DFT results

Q: What does r2SCAN give for FeTiC (P-62m)?
A: The energy above the convex hull is 260 meV/atom, the atomisation energy per atom is 6.05 eV/atom, the electronic DOS g(E_F) is 0.44 per eV per atom, the Sommerfeld parameter γ from the bare DOS at E_F is 3.12 mJ/(mol K²) and the ρ is 6.69 g/cm^3.

Task: estimate the r2SCAN result for Ir2Cr (Pnma).
Answer: energy above the convex hull 71 meV/atom, atomisation energy per atom 6.09 eV/atom, electronic DOS g(E_F) 0.42 per eV per atom, Sommerfeld parameter γ from the bare DOS at E_F 3.00 mJ/(mol K²), ρ 17.77 g/cm^3 and E_form (SOC) -0.182 eV/atom

Task: estimate the r2SCAN result for BiLuO2 (R-3m).
Answer: energy above the convex hull 114 meV/atom, atomisation energy per atom 5.64 eV/atom, electronic DOS g(E_F) 0.11 per eV per atom, Sommerfeld parameter γ from the bare DOS at E_F 1.08 mJ/(mol K²), ρ 9.86 g/cm^3 and E_form (SOC) -2.530 eV/atom

Task: estimate the r2SCAN result for Zr2SnP (R3m).
Answer: energy above the convex hull 66 meV/atom, atomisation energy per atom 5.55 eV/atom, electronic DOS g(E_F) 0.46 per eV per atom, Sommerfeld parameter γ from the bare DOS at E_F 4.36 mJ/(mol K²), ρ 6.50 g/cm^3 and E_form (SOC) -1.040 eV/atom